DFT results

- Ga3AlSc4 (space group Cm, monoclinic), at p = 20 GPa: DFT-LDA D(E) averaged from about 0.2 eV below to about 0.2 eV above E_F 1.065 states/eV per atom
- Nb2Ti2LaNa3O12 (space group C2, monoclinic): r2SCAN meta-GGA effective hole mass parallel to b 1.2 m_0, effective hole mass along the crystallographic c axis 1.5 m_0